La₂Bi₄O₉ (P3̄c1) by DFT-r2SCAN -> conduction-band density-of-states effective mass 1.8 m_e, NC (300 K) 6e+19 per cm³, energy distance from the lowest conduction band to the next 0.26 eV, effective hole mass 0.94 m_e, density-of-states mass md* for holes 1.0 m_e, hole effective density of states (Nv) at 300 K 2.6e+19 per cm³
Ca₂UF₈ (I4/mmm) by r2SCAN+U -> conduction-band density-of-states effective mass 23 m_e, NC (300 K) 2.7e+21 per cm³, energy offset of the next same-spin conduction band 0.15 eV, E_CBM(opposite spin) − E_CBM 1.11 eV, density-of-states mass md* for holes 33 m_e, hole effective density of states (Nv) at 300 K 4.7e+21 per cm³
Tl₂CaGeBr₆ (R3) by r2SCAN+rVV10 -> conduction-band density-of-states effective mass 1.2 m_e, NC (300 K) 3.1e+19 per cm³, energy distance from the lowest conduction band to the next 0.18 eV, effective hole mass 2.0 m_e, density-of-states mass md* for holes 1.7 m_e, hole effective density of states (Nv) at 300 K 5.6e+19 per cm³
CsInPu₂Cl₈ (P2/m) by r2SCAN+rVV10 -> conduction-band density-of-states effective mass 21 m_e, NC (300 K) 2.4e+21 per cm³, energy offset of the next same-spin conduction band 0.16 eV, density-of-states mass md* for holes 28 m_e, hole effective density of states (Nv) at 300 K 3.7e+21 per cm³, energy offset ΔE to the next same-spin valence band 0.08 eV
CsK₃Na₂Sb₂ (P3m1) by r2SCAN+rVV10 -> conduction-band density-of-states effective mass 0.17 m_e, NC (300 K) 1.8e+18 per cm³, energy distance from the lowest conduction band to the next 1.78 eV, effective hole mass 2.6 m_e, density-of-states mass md* for holes 3.9 m_e, hole effective density of states (Nv) at 300 K 2e+20 per cm³
GeSi (P2₁) by DFT-r2SCAN -> conduction-band density-of-states effective mass 0.49 m_e, NC (300 K) 8.7e+18 per cm³, energy distance from the lowest conduction band to the next 0.00 eV, effective hole mass 0.28 m_e, density-of-states mass md* for holes 0.70 m_e, hole effective density of states (Nv) at 300 K 1.5e+19 per cm³
Cu₂CdSnSe₂S₂ (Fmm2) by DFT-r2SCAN -> conduction-band density-of-states effective mass 0.079 m_e, NC (300 K) 5.6e+17 per cm³, energy distance from the lowest conduction band to the next 1.91 eV, effective hole mass 1.1 m_e, density-of-states mass md* for holes 1.7 m_e, hole effective density of states (Nv) at 300 K 5.7e+19 per cm³
Ba₃NiRu₂O₉ (P3̄m1) by r2SCAN+U -> conduction-band density-of-states effective mass 8.6 m_e, NC (300 K) 6.3e+20 per cm³, energy offset of the next same-spin conduction band 0.03 eV, effective hole mass 4.9 m_e, density-of-states mass md* for holes 11 m_e, hole effective density of states (Nv) at 300 K 9.6e+20 per cm³
C₁₂H₂₄N₃O₁₂Tb (R3) by r2SCAN+rVV10 -> conduction-band density-of-states effective mass 11 m_e, NC (300 K) 9.4e+20 per cm³, energy distance from the lowest conduction band to the next 0.00 eV, effective hole mass 18 m_e, density-of-states mass md* for holes 12 m_e, hole effective density of states (Nv) at 300 K 1.1e+21 per cm³
BaFe₂S₃ (Pm) by DFT-r2SCAN -> conduction-band density-of-states effective mass 14 m_e, NC (300 K) 1.3e+21 per cm³, energy offset of the next same-spin conduction band 0.01 eV, effective hole mass 8.3 m_e, density-of-states mass md* for holes 12 m_e, hole effective density of states (Nv) at 300 K 9.9e+20 per cm³
Cs2MnNp2Se6 (C2/m) by r2SCAN+rVV10 -> conduction-band density-of-states effective mass 17 m_e, NC (300 K) 1.8e+21 per cm³, energy offset of the next same-spin conduction band 0.01 eV, effective hole mass 19 m_e, density-of-states mass md* for holes 9.4 m_e, hole effective density of states (Nv) at 300 K 7.2e+20 per cm³
Cs₂KGa₉ (I4̄m2) by DFT-r2SCAN -> conduction-band density-of-states effective mass 0.50 m_e, NC (300 K) 8.7e+18 per cm³, energy distance from the lowest conduction band to the next 0.52 eV, effective hole mass 0.23 m_e, density-of-states mass md* for holes 1.7 m_e, hole effective density of states (Nv) at 300 K 5.6e+19 per cm³
TlMnInI₄ (P2₁/m) by r2SCAN+U+rVV10 -> conduction-band density-of-states effective mass 0.96 m_e, NC (300 K) 2.3e+19 per cm³, energy offset of the next same-spin conduction band 0.07 eV, effective hole mass 0.70 m_e, density-of-states mass md* for holes 0.78 m_e, hole effective density of states (Nv) at 300 K 1.7e+19 per cm³
CsNaTcO4 (I-4) by r2SCAN+rVV10 -> conduction-band density-of-states effective mass 27 m_e, NC (300 K) 3.5e+21 per cm³, energy offset of the next same-spin conduction band 0.36 eV, density-of-states mass md* for holes 22 m_e, hole effective density of states (Nv) at 300 K 2.6e+21 per cm³
Ca₂FeWO₆ (P1) by r2SCAN+U -> conduction-band density-of-states effective mass 6.6 m_e, NC (300 K) 4.2e+20 per cm³, energy offset of the next same-spin conduction band 0.03 eV, effective hole mass 8.7 m_e, density-of-states mass md* for holes 8.8 m_e, hole effective density of states (Nv) at 300 K 6.5e+20 per cm³
Rb₂TlVSe₄ (I4̄2m) by r2SCAN+rVV10 -> conduction-band density-of-states effective mass 1.4 m_e, NC (300 K) 4.3e+19 per cm³, energy distance from the lowest conduction band to the next 0.56 eV, effective hole mass 1.3 m_e, density-of-states mass md* for holes 5.2 m_e, hole effective density of states (Nv) at 300 K 2.9e+20 per cm³